Simulation summary

Q: What does DFT (r2SCAN) give for a complex of substitutional lanthanum on the hafnium site and substitutional aluminum on the hafnium site in monoclinic HfO2 (remark: the host may rearrange around Al_Hf–La_Hf(0))?
A: The association energy (Al_Hf (q = 0) + La_Hf (q = 0) -> (Al_Hf-La_Hf) (q = 0), positive = bound) is 1.76 eV.